Calculated properties

Sn3AuPt4Ba2 (#115) by r2SCAN → interband ε2 (0.5 eV) 62, interband ε2 (0.75 eV) 41, interband ε2 (1 eV) 29, interband ε2 (1.25 eV) 20, interband ε2 (1.5 eV) 17, interband ε2 (2 eV) 14
Sr2Ag4ZnIn3 (P-4m2) by r2SCAN → interband ε2 (0.5 eV) 67, interband ε2 (0.75 eV) 46, interband ε2 (1 eV) 29, interband ε2 (1.25 eV) 24, interband ε2 (1.5 eV) 21, interband ε2 (2 eV) 9.5
SnNbNi2 (#194) by r2SCAN → interband ε2 (0.5 eV) 18, interband ε2 (0.75 eV) 16, interband ε2 (1 eV) 31, interband ε2 (1.25 eV) 25, interband ε2 (1.5 eV) 18, interband ε2 (2 eV) 30
PdCd (P4/mmm) by r2SCAN → interband ε2 (3 eV) 6.9, interband ε2 (5 eV) 5.4
AgAu5Sb6 (C2/m) by r2SCAN → interband ε2 (3 eV) 8.7, interband ε2 (5 eV) 3.3
Ca3Pt2Ge4 (C2/m) by r2SCAN → interband ε2 (0.5 eV) 29, interband ε2 (0.75 eV) 30, interband ε2 (1 eV) 28, interband ε2 (1.25 eV) 29, interband ε2 (1.5 eV) 23, interband ε2 (2 eV) 15
Sc3C2F (#71) by r2SCAN → interband ε2 (3 eV) 6.4, interband ε2 (5 eV) 8.4
VTaC (#156) by r2SCAN → interband ε2 (3 eV) 19, interband ε2 (5 eV) 11
InNb4C2As (#187) by r2SCAN → interband ε2 (3 eV) 17, interband ε2 (5 eV) 11
LaRh4Zn8 (I4/mmm) by r2SCAN → interband ε2 (0.5 eV) 88, interband ε2 (0.75 eV) 65, interband ε2 (1 eV) 38, interband ε2 (1.25 eV) 26, interband ε2 (1.5 eV) 18, interband ε2 (2 eV) 12
Al3AgNi2 (#123) by r2SCAN → interband ε2 (0.5 eV) 14, interband ε2 (0.75 eV) 6.4, interband ε2 (1 eV) 4.9, interband ε2 (1.25 eV) 4.5, interband ε2 (1.5 eV) 12, interband ε2 (2 eV) 15
Zn12Mg (#139) by r2SCAN → interband ε2 (3 eV) 11, interband ε2 (5 eV) 2.0
BiInAu2 (#166) by r2SCAN → interband ε2 (3 eV) 7.2, interband ε2 (5 eV) 3.6
AlGa3 (#139) by r2SCAN → interband ε2 (0.5 eV) 165, interband ε2 (0.75 eV) 99, interband ε2 (1 eV) 78, interband ε2 (1.25 eV) 54, interband ε2 (1.5 eV) 43, interband ε2 (2 eV) 15
AuPd (#51) by r2SCAN → interband ε2 (3 eV) 12, interband ε2 (5 eV) 5.1
Zn2Pd8Zr (#12) by r2SCAN → interband ε2 (0.5 eV) 71, interband ε2 (0.75 eV) 51, interband ε2 (1 eV) 42, interband ε2 (1.25 eV) 38, interband ε2 (1.5 eV) 30, interband ε2 (2 eV) 23
Zn4CuPt2 (#14) by r2SCAN → interband ε2 (3 eV) 11, interband ε2 (5 eV) 6.3
Zn2Au4Ca2Ba3 (#164) by r2SCAN → interband ε2 (3 eV) 2.7, interband ε2 (5 eV) 5.9
BaEuPBr (R3m) by r²SCAN+rVV10 → interband ε2 (3 eV) 3.5, interband ε2 (5 eV) 4.7
AlZnMgY (#216) by r2SCAN → interband ε2 (0.5 eV) 98, interband ε2 (0.75 eV) 77, interband ε2 (1 eV) 47, interband ε2 (1.25 eV) 20, interband ε2 (1.5 eV) 12, interband ε2 (2 eV) 15
Rh2LaB2C (#139) by r2SCAN → interband ε2 (0.5 eV) 25, interband ε2 (0.75 eV) 26, interband ε2 (1 eV) 21, interband ε2 (1.25 eV) 19, interband ε2 (1.5 eV) 17, interband ε2 (2 eV) 18
MnNiCuAl (F-43m) by r2SCAN → interband ε2 (3 eV) 10, interband ε2 (5 eV) 7.5
Hf2MoAu (P4/mmm) by r2SCAN → interband ε2 (0.5 eV) 62, interband ε2 (0.75 eV) 36, interband ε2 (1 eV) 22, interband ε2 (1.25 eV) 21, interband ε2 (1.5 eV) 17, interband ε2 (2 eV) 16
Zn4Ag2Ba3 (#12) by r2SCAN → interband ε2 (0.5 eV) 70, interband ε2 (0.75 eV) 45, interband ε2 (1 eV) 38, interband ε2 (1.25 eV) 25, interband ε2 (1.5 eV) 14, interband ε2 (2 eV) 8.6